## Cl1 Pr1 S1 in #129, +3.6% shear strain between [110] and [001]
B3LYP results
highest spin magnetic moment among all atomic sites: 1.912 μ_B

## Cu1 F4 Na2 in #14, +2.4% biaxial strain in the (010) plane
DFT (PBEsol) results
highest spin magnetic moment among all atomic sites: 0.700 μ_B
strain energy per atom: 2.815 meV/atom
⟨σ<sub>∥</sub>⟩ (tension positive): 1.723 GPa

## Co2 O4 Pd1 Si1 in #42, -3% biaxial strain in the (001) plane
LDA+U results
highest spin magnetic moment among all atomic sites: 2.584 μ_B

## BaSr3O4 in Pm-3m, P substituting for O (next to 6 Sr), 1 in 16
BEEF-vdW results
remark: doubtful: differences from other cells or methods may come from unequal k-meshes, smearings or other settings
highest spin magnetic moment among all atomic sites: 0.287 μ_B